Simulation summary

- TaNi2Au in I-4m2: r2SCAN (remark: metallic, and in good metals electrons carry most of the heat) ratio of bulk modulus to shear modulus 3.76, compressional wave velocity 4.53 km s⁻¹, shear sound velocity 2.01 km s⁻¹, average acoustic velocity 2.27 km s⁻¹, Θ_D 282 K, lower limit of lattice thermal conductivity 0.83 W/(m·K)
- Ag7SbSe6 in R3: r2SCAN (remark: metallic, and in good metals electrons carry most of the heat) ratio of bulk modulus to shear modulus 7.48, compressional wave velocity 3.00 km s⁻¹, shear sound velocity 1.01 km s⁻¹, average acoustic velocity 1.15 km s⁻¹, Θ_D 121 K, lower limit of lattice thermal conductivity 0.35 W/(m·K)
- Hf3Mo in Immm, no. 71: r2SCAN (remark: metallic, and in good metals electrons carry most of the heat) ratio of bulk modulus to shear modulus 2.07, compressional wave velocity 4.03 km s⁻¹, shear sound velocity 2.18 km s⁻¹, average acoustic velocity 2.43 km s⁻¹, Θ_D 265 K, lower limit of lattice thermal conductivity 0.63 W/(m·K)
- V3Rh2Pt in P4/mmm, no. 123: r2SCAN (remark: metallic, and in good metals electrons carry most of the heat) ratio of bulk modulus to shear modulus 2.15, compressional wave velocity 5.80 km s⁻¹, shear sound velocity 3.11 km s⁻¹, average acoustic velocity 3.47 km s⁻¹, Θ_D 432 K, lower limit of lattice thermal conductivity 1.2 W/(m·K)
- CsLiZrS3 in Cmcm, no. 63: r2SCAN ratio of bulk modulus to shear modulus 1.45, compressional wave velocity 4.43 km s⁻¹, shear sound velocity 2.66 km s⁻¹, average acoustic velocity 2.94 km s⁻¹, Θ_D 301 K, lower limit of lattice thermal conductivity 0.64 W/(m·K)
- SbF5 in C2/c: r2SCAN+rVV10 ratio of bulk modulus to shear modulus 1.81, compressional wave velocity 2.92 km s⁻¹, shear sound velocity 1.65 km s⁻¹, average acoustic velocity 1.83 km s⁻¹, Θ_D 228 K, lower limit of lattice thermal conductivity 0.60 W/(m·K)
- Ni3Sb(PO4)4 in Pm, no. 6: r2SCAN+U ratio of bulk modulus to shear modulus 1.26, compressional wave velocity 5.67 km s⁻¹, shear sound velocity 3.52 km s⁻¹, average acoustic velocity 3.88 km s⁻¹, Θ_D 518 K, lower limit of lattice thermal conductivity 1.4 W/(m·K)
- YRuAl in Pnma: r2SCAN (remark: metallic, and in good metals electrons carry most of the heat) ratio of bulk modulus to shear modulus 3.10, compressional wave velocity 5.10 km s⁻¹, shear sound velocity 2.42 km s⁻¹, average acoustic velocity 2.72 km s⁻¹, Θ_D 304 K, lower limit of lattice thermal conductivity 0.78 W/(m·K)
- SrBi2SnS6 in R3, no. 146: r2SCAN+rVV10 ratio of bulk modulus to shear modulus 4.74, compressional wave velocity 3.83 km s⁻¹, shear sound velocity 1.55 km s⁻¹, average acoustic velocity 1.76 km s⁻¹, Θ_D 176 K, lower limit of lattice thermal conductivity 0.44 W/(m·K)
- Y2CoPtO6 in P21/c, no. 14: r2SCAN+U ratio of bulk modulus to shear modulus 2.94, compressional wave velocity 5.97 km s⁻¹, shear sound velocity 2.88 km s⁻¹, average acoustic velocity 3.24 km s⁻¹, Θ_D 427 K, lower limit of lattice thermal conductivity 1.3 W/(m·K)
- Ba2MgAu in R3m, no. 160: r2SCAN+rVV10 (remark: metallic, and in good metals electrons carry most of the heat) ratio of bulk modulus to shear modulus 3.71, compressional wave velocity 2.07 km s⁻¹, shear sound velocity 0.92 km s⁻¹, average acoustic velocity 1.04 km s⁻¹, Θ_D 90 K, lower limit of lattice thermal conductivity 0.18 W/(m·K)
- Sr6GeO8 in Fm-3m, no. 225: r2SCAN ratio of bulk modulus to shear modulus 1.66, compressional wave velocity 6.04 km s⁻¹, shear sound velocity 3.49 km s⁻¹, average acoustic velocity 3.88 km s⁻¹, Θ_D 451 K, lower limit of lattice thermal conductivity 1.1 W/(m·K)
- TaCoRhZn in F-43m, no. 216: r2SCAN (remark: metallic, and in good metals electrons carry most of the heat) ratio of bulk modulus to shear modulus 2.60, compressional wave velocity 5.15 km s⁻¹, shear sound velocity 2.60 km s⁻¹, average acoustic velocity 2.91 km s⁻¹, Θ_D 361 K, lower limit of lattice thermal conductivity 1.0 W/(m·K)
- NiRhF6 in P312, no. 149: r2SCAN+U ratio of bulk modulus to shear modulus 2.02, compressional wave velocity 5.24 km s⁻¹, shear sound velocity 2.86 km s⁻¹, average acoustic velocity 3.19 km s⁻¹, Θ_D 421 K, lower limit of lattice thermal conductivity 1.2 W/(m·K)
- Rh4Zn2AlSn in P4/mmm, no. 123: r2SCAN (remark: metallic, and in good metals electrons carry most of the heat) ratio of bulk modulus to shear modulus 2.09, compressional wave velocity 5.68 km s⁻¹, shear sound velocity 3.07 km s⁻¹, average acoustic velocity 3.42 km s⁻¹, Θ_D 422 K, lower limit of lattice thermal conductivity 1.1 W/(m·K)
- SrTi3Bi4 in Fmmm, no. 69: r2SCAN+rVV10 (remark: metallic, and in good metals electrons carry most of the heat) ratio of bulk modulus to shear modulus 1.50, compressional wave velocity 3.57 km s⁻¹, shear sound velocity 2.12 km s⁻¹, average acoustic velocity 2.35 km s⁻¹, Θ_D 239 K, lower limit of lattice thermal conductivity 0.51 W/(m·K)